FePt$_3$Cu$_2$ [Cmmm] by r²SCAN => conventional cell volume 327.1 Å³, number of formula units Z 4